DFT results

[r²SCAN] Ni2AgAl3 (space group No. 10): cell volume = 78.82 Å³, number of formula units Z = 1
[GGA-PBEsol] Cs2KAsF6 (space group Fm-3m): volume of the unit cell = 778.3 Å³, number of formula units Z = 4
[SevenNet-0 (machine-learned potential)] HfOSe (space group No. 129): unit-cell volume = 89.89 Å³, number of formula units Z = 2, volume per atom = 14.98 Å³
[r2SCAN+rVV10] C18H20B2F6MnN12Sb (space group No. 2): cell volume V = 591.6 Å³, number of formula units Z = 1
[WC] LaPtCu2 (space group No. 160): unit cell volume (hexagonal axes, 12 atoms) = 225.6 Å³
[BEEF-vdW] Cu2RhAl3 (space group No. 123): cell volume (6 atoms) = 81.52 Å³, volume per atom = 13.59 Å³
[r2SCAN+rVV10] avogadrite (KBF4) (space group No. 62): unit cell volume = 310.3 Å³, number of atoms in the cell = 24
[GGA-PBEsol] MgZn3O4 (space group No. 6): conventional cell volume = 94.86 Å³, number of formula units Z = 1
[r²SCAN] Rb3VO4 (space group I-43m): cell volume V = 324.3 Å³, number of atoms in the cell = 16, volume per atom = 20.27 Å³
[r2SCAN+rVV10] CaSc2Te4 (space group No. 63): cell volume V (Z = 4) = 828.8 Å³, volume per atom = 29.60 Å³
[HSE06+D3] AlSbSe3 (space group No. 36): unit cell volume (20 atoms) = 521.6 Å³
[r²SCAN] KHg(HF2)F4 (space group P-1): unit cell volume (Z = 1) = 129.2 Å³, volume per atom = 14.35 Å³
[GGA-PBE] c-BAs: unit-cell volume = 112.0 Å³, number of formula units Z = 4
[GGA-PBE] defect chalcopyrite HgAl2S4: volume of the conventional unit cell = 328.5 Å³, number of atoms in the cell = 14, volume per atom = 23.46 Å³
[rVV10] WZrS2Te2 (space group No. 187): unit cell volume = 140.8 Å³, number of formula units Z = 1
[r²SCAN] Nd2MnRhO6 (space group P21/c): volume of the conventional unit cell (20 atoms) = 239.6 Å³
[r²SCAN] CuGa2Te4 (space group No. 121): volume of the unit cell = 411.7 Å³, number of formula units Z = 2
[r²SCAN] Au4InGe (space group No. 146): unit cell volume (hexagonal axes) = 346.0 Å³, number of formula units Z = 3
[r2SCAN+rVV10] CdCl2·2H2O (space group No. 12): unit cell volume = 244.3 Å³, number of atoms in the cell = 18
[GGA-PBE] Li5SeBr3 (space group No. 156): conventional cell volume = 210.5 Å³, number of formula units Z = 1, volume per atom = 23.39 Å³
[r²SCAN] GeO2 (space group No. 1): cell volume V (Z = 4) = 234.9 Å³
[GGA-PBEsol] HfZrO4 (space group No. 113): cell volume V = 151.1 Å³, number of atoms in the cell = 12
[HSE] TaNbIr10 (space group No. 12): unit-cell volume = 347.3 Å³, number of formula units Z = 2, volume per atom = 14.47 Å³
[GGA-PBE] La11MnNi3Ge6 (space group No. 8): unit cell volume (Z = 2) = 1117 Å³
[HSE] WTaCo3Ir (space group R3m): volume of the conventional unit cell (hexagonal axes, Z = 3) = 234.6 Å³
[GFN1-xTB (tight binding)] GeC3Si12 (space group R3): unit cell volume (hexagonal axes, Z = 3) = 767.8 Å³
[r²SCAN] LiNdOSe (space group No. 129): volume of the unit cell (8 atoms) = 146.5 Å³
[r²SCAN] Ti2Au2NiCuZn2 (space group P-4m2): unit cell volume (8 atoms) = 116.3 Å³
[rev-vdW-DF2] Pb2OS (space group No. 115): unit cell volume (Z = 1) = 90.92 Å³
[r2SCAN+rVV10] rock-salt AgCl (space group Fm-3m): unit cell volume = 166.3 Å³, number of formula units Z = 4, volume per atom = 20.79 Å³
[r2SCAN+rVV10] CoFeSe3 (space group No. 161): volume of the conventional unit cell (hexagonal axes, Z = 6) = 500.7 Å³
[r²SCAN] ZrIr2Be2 (space group No. 139): unit cell volume = 136.8 Å³, number of formula units Z = 2, volume per atom = 13.68 Å³